r2SCAN+U gives Mn₂ScRuO₆ (space group R3, rhombohedral) a calculated smallest direct gap of 0.71 eV.
HSE06 gives SrBi₂S₄ (space group R3̄m, rhombohedral) a calculated smallest direct gap of 1.75 eV and a bandgap calculated with spin–orbit coupling (SOC) of 1.10 eV.
r²SCAN predicts that Ni₂PtCl₆ (space group P3̄m1, trigonal) has a calculated smallest direct gap of 1.03 eV.
HSE06 gives Cs₂P₄S₁₁ (space group C2, monoclinic) a calculated smallest direct gap of 3.53 eV.